r2SCAN with HSE06 band edges run on SrSi7N10 (Pc), Si on N's site, site 2a at 0.2 0.16 0.33 (remark: further charges may be stable) finished: (-/0) defect level above the top of the valence band = 3.06 eV, (-/0) defect level below the bottom of the conduction band = 2.26 eV
r2SCAN with HSE06 band edges run on LiC2O2 (C2/m), N on O's site, site 4h at 0 0.26 0.5 finished: (-/0) defect level above the top of the valence band = 2.65 eV, (-/0) defect level below the bottom of the conduction band = 1.05 eV
r2SCAN run on cubic Y2O3 (Ia-3), vacancy of Y next to interstitial H (remark: the host may rearrange around v_Y–H_i(+1)) finished: (2-/+) defect level above the top of the valence band = 0.71 eV
HSE06 run on rock-salt SrTe (Fm-3m), I on Te's site finished: (0/+) defect level above the top of the valence band = 2.40 eV, (0/+) defect level below the bottom of the conduction band = 0.05 eV
r2SCAN+rVV10 with HSE06 band edges run on ordered GeTe₀.₅Se₀.₅ (R3m), tellurium-site nitrogen (N_Te) finished: (-/0) defect level above the top of the valence band = 0.01 eV, (-/0) defect level below the bottom of the conduction band = 0.44 eV
r2SCAN+rVV10 with HSE06 band edges run on Ca2Sb2S5 (P21/c), interstitial H finished: (-/+) defect level above the top of the valence band = 1.19 eV, (-/+) defect level below the bottom of the conduction band = 0.95 eV
HSE06 run on bixbyite In₂O₃ (Ia-3), zinc–fluorine defect pair (Zn_In–Fᵢ) (remark: Zn_In–F_i(0) can rearrange into a lower defect; the host may rearrange around Zn_In–F_i(0); Zn_In–F_i can rearrange into a lower defect) finished: (-/0) defect level above the top of the valence band = 0.91 eV, (-/0) defect level below the bottom of the conduction band = 1.69 eV
r2SCAN run on corundum (Al₂O₃), chlorine–yttrium defect pair (Cl_O–Y_Al) finished: (+/2+) defect level above the top of the valence band = -0.31 eV
DD-RSH-CAM run on BiAgCa₂S₄ (Fmm2), antisite calcium on the bismuth sublattice (Ca_Bi) (remark: further charges may be stable) finished: (-/0) defect level above the top of the valence band = 0.00 eV, (-/0) defect level below the bottom of the conduction band = 1.42 eV
r2SCAN with HSE06 band edges run on X2-Y₂SiO₅ (C2/c), silicon self-interstitial (Siᵢ) finished: (2+/4+) defect level above the top of the valence band = 3.07 eV, (2+/4+) defect level below the bottom of the conduction band = 3.44 eV, (0/2+) defect level above the top of the valence band = 4.46 eV, (0/2+) defect level below the bottom of the conduction band = 2.05 eV, (2-/0) defect level above the top of the valence band = 5.24 eV, (2-/0) defect level below the bottom of the conduction band = 1.27 eV
DD-RSH-CAM run on Rb₂In₂Te₆O₁₆ (P-1), oxygen-site nitrogen (N_O), Wyck. 2i, x/a = 0.23, y/b = 0.57, z/c = 0.73 finished: (2+/3+) defect level above the top of the valence band = 1.64 eV, (2+/3+) defect level below the bottom of the conduction band = 4.09 eV, (-/0) defect level above the top of the valence band = 2.43 eV, (-/0) defect level below the bottom of the conduction band = 3.31 eV
r2SCAN with HSE06 band edges run on Zn₂Li₃SbO₆ (C2/m), oxygen-site nitrogen (N_O), on the 8j site with fractional coordinates 0.23, 0.34, 0.74 finished: (-/0) defect level above the top of the valence band = 1.98 eV, (-/0) defect level below the bottom of the conduction band = 2.57 eV
HSE06 run on MgGe₂O₅ (P-1), vacancy on the germanium sublattice (V_Ge), Wyck. 2i, x/a = 0.31, y/b = 0.68, z/c = 0.76 (remark: further charges may be stable) finished: (0/2+) defect level above the top of the valence band = 1.66 eV, (0/2+) defect level below the bottom of the conduction band = 3.00 eV, (4-/0) defect level above the top of the valence band = 2.61 eV, (4-/0) defect level below the bottom of the conduction band = 2.05 eV
HSE06 run on zinc-blende CdTe (F-43m), In on Cd's site next to a vacancy of Cd finished: (-/+) defect level above the top of the valence band = 0.33 eV, (-/+) defect level below the bottom of the conduction band = 1.19 eV
r2SCAN+rVV10 with HSE06 band edges run on GaS (R-3m), sulfur-site fluorine (F_S) (remark: further charges may be stable) finished: (-/+) defect level above the top of the valence band = 1.23 eV, (-/+) defect level below the bottom of the conduction band = 1.19 eV
r2SCAN with HSE06 band edges run on ZrRhNaO₄ (Imma), oxygen self-interstitial (Oᵢ) finished: (-/0) defect level above the top of the valence band = 1.41 eV, (-/0) defect level below the bottom of the conduction band = 1.67 eV, (2-/-) defect level above the top of the valence band = 2.00 eV, (2-/-) defect level below the bottom of the conduction band = 1.08 eV
r2SCAN+rVV10 with HSE06 band edges run on Bi₃O₂S₃ (I4/mmm), vacancy on the oxygen sublattice (V_O) finished: (+/2+) defect level above the top of the valence band = 0.84 eV, (+/2+) defect level below the bottom of the conduction band = 0.00 eV, (0/+) defect level above the top of the valence band = 0.84 eV, (0/+) defect level below the bottom of the conduction band = 0.00 eV
r2SCAN with HSE06 band edges run on chalcopyrite MgGeP₂, germanium self-interstitial (Geᵢ) finished: (+/2+) defect level above the top of the valence band = 0.78 eV, (+/2+) defect level below the bottom of the conduction band = 1.33 eV
r2SCAN with HSE06 band edges run on AgBS₂ (R3c), sulfur-site phosphorus (P_S), Wyckoff 18b, (x, y, z) = (0.13, 0.02, 0.12) (remark: further charges may be stable) finished: (-/0) defect level above the top of the valence band = 0.74 eV, (-/0) defect level below the bottom of the conduction band = 2.29 eV
HSE06 run on ordered Hg₀.₅Zn₀.₅S (Cm), sulfur-site nitrogen (N_S), 2a position with (x, y, z) = (0.93, 0, 0.32) finished: (2+/3+) defect level above the top of the valence band = 0.17 eV, (2+/3+) defect level below the bottom of the conduction band = 1.35 eV
r2SCAN+rVV10 with HSE06 band edges run on ZnTmCsSe₃ (Cmcm), cesium-site barium (Ba_Cs) (remark: 4f levels left out) finished: (-/+) defect level above the top of the valence band = 2.73 eV, (-/+) defect level below the bottom of the conduction band = 0.33 eV
HSE06 run on rutile SnO₂, zinc–vacancy defect pair (Zn_Sn–V_O) finished: (0/+) defect level above the top of the valence band = 0.68 eV, (0/+) defect level below the bottom of the conduction band = 2.16 eV
HSE06 run on YP5 (P21/m), Y vacancy finished: (0/+) defect level above the top of the valence band = 0.11 eV, (0/+) defect level below the bottom of the conduction band = 0.60 eV
r2SCAN+rVV10 with HSE06 band edges run on ZnBa₂Sb₂ (Ibam), barium-site terbium (Tb_Ba) (remark: 4f levels left out) finished: (0/+) defect level above the top of the valence band = 0.77 eV, (0/+) defect level below the bottom of the conduction band = 0.03 eV
r2SCAN with HSE06 band edges run on Ga2GeSe (I-42d), Fe on Ga's site (remark: further charges may be stable) finished: (-/0) defect level above the top of the valence band = 0.72 eV, (-/0) defect level below the bottom of the conduction band = 0.47 eV
DD-RSH-CAM run on AgCaSbTe₃ (P2₁/m), calcium-site dysprosium (Dy_Ca) (remark: 4f levels left out) finished: (-/+) defect level above the top of the valence band = 0.93 eV, (-/+) defect level below the bottom of the conduction band = 0.30 eV
DD-RSH-CAM run on Cd₂SiAs₄ (Pnma), arsenic-site tellurium (Te_As), 4c position, (x, y, z) = (0.1, 0.25, 0.96) (remark: further charges may be stable) finished: (0/+) defect level above the top of the valence band = 0.76 eV, (0/+) defect level below the bottom of the conduction band = 0.02 eV
HSE06 run on CuMgVO4 (Cmcm), Mg on V's site finished: (3-/2-) defect level above the top of the valence band = 2.59 eV, (3-/2-) defect level below the bottom of the conduction band = 0.05 eV
HSE06 run on Sr₆CaHfB₆O₁₈ (R-3), strontium-site lithium (Li_Sr) (remark: further charges may be stable) finished: (-/0) defect level above the top of the valence band = 0.85 eV, (-/0) defect level below the bottom of the conduction band = 5.61 eV
DD-RSH-CAM run on Cu₂BaGeS₄ (P3₁21), vacancy on the copper sublattice (V_Cu) finished: (-/0) defect level above the top of the valence band = 0.87 eV, (-/0) defect level below the bottom of the conduction band = 2.19 eV
r2SCAN with HSE06 band edges run on GaInZnO₄ (Cmcm), gallium-site magnesium (Mg_Ga) (remark: further charges may be stable) finished: (-/0) defect level above the top of the valence band = 1.27 eV, (-/0) defect level below the bottom of the conduction band = 1.47 eV
HSE06 run on ordered GaSb₀.₁₂₅As₀.₈₇₅ (F-43m), antimony-site carbon (C_Sb) finished: (-/0) defect level above the top of the valence band = 0.03 eV, (-/0) defect level below the bottom of the conduction band = 0.89 eV